r²SCAN run on monoclinic Ca2Zr3O8 (space group C2/m) finished: entropy of lattice vibrations at 50 K = 13 J/(mol K), entropy of lattice vibrations at 100 K = 55 J/(mol K), entropy of lattice vibrations at 200 K = 157 J/(mol K), entropy of lattice vibrations at 298 K = 248 J/(mol K), entropy of lattice vibrations at 600 K = 446 J/(mol K), entropy of lattice vibrations at 1000 K = 604 J/(mol K)
r²SCAN run on tetragonal Zr2Pt2GaSb (space group I-42d) finished: entropy of lattice vibrations at 50 K = 19.8 J/(mol K), entropy of lattice vibrations at 100 K = 70.2 J/(mol K), entropy of lattice vibrations at 200 K = 153.6 J/(mol K), entropy of lattice vibrations at 298 K = 208.8 J/(mol K), entropy of lattice vibrations at 600 K = 310.8 J/(mol K), entropy of lattice vibrations at 1000 K = 386.4 J/(mol K)